Formula, Symmetry, Case, Functional, Result
Mg3MoN3, Cmcm, -0.8% biaxial strain in the (001) plane, PBEsol+DMFT, electronic heat capacity coefficient γ 2.408 mJ/(mol K²)
La8Cu2In, "C2/m, no. 12", -, r2SCAN meta-GGA, energy above hull 22 meV/atom; cohesive energy 3.97 eV/atom; states at Fermi level 0.80 per eV per atom; unenhanced Sommerfeld coefficient 20.8 mJ/(mol K²); density 6.60 g/cm³